DFT results

| compound | space group | method | remark | calculated bandgap [eV] | observed |
|---|---|---|---|---|---|
| ZnBe₂Cl₆ | Ccce, #68 | DFT-HSE06 | - | 6.25 | - |
| CaFe2O4-type BaLa₂O₄ | - | DFT-r2SCAN | - | 3.59 | - |
| Sr₂Ir₂In | C2/c, #15 | DFT-r2SCAN | - | 0.00 | - |
| Cs2TlAgBr6 | Fm-3m | DFT-HSE06 | - | 0.00 | band gap 0.95 eV (double perovskite, direct, parity-forbidden transition) |
| LiMgAlF₆ | P2, #3 | DFT-HSE06 | - | 10.24 | - |
| ErYCl6 | P-3 | DFT-HSE06 | 4f levels left out | 5.10 | - |
| K4BeSb2 | R-3m | DFT-HSE06 | - | 1.69 | - |
| layered lithium cobaltate | R3̄m, #166 | GW (G₀W₀@PBEsol) | - | 1.86 | - |
| AlB₂N₃ | Cmc2₁, #36 | HSE06@PBE | - | 6.29 | - |
| MgMn₄BeAs₄ | I4̄2m, #121 | DFT-HSE06 | - | 1.21 | - |
| Na2CO3 | C2 | DFT-HSE06 | - | 6.13 | - |
| CsBi₂ClF₆ | P3̄m1, #164 | DFT-HSE06 | - | 5.87 | - |